DFT results

compound & space group & method & remark & result \\
\hline
cubic Ti3In & Fm-3m, cubic & r2SCAN & doubtful & conventional cell volume (Z = 4) 292.9 Å³ \\
spinel CoCr2O4 & Fd-3m & AM05 & - & conventional cell volume (56 atoms) 555.0 Å³; volume per atom 9.910 Å³ \\